- CsK2CeF6 in R3, rhombohedral: r²SCAN+U site moments (Ce) 0.94 μB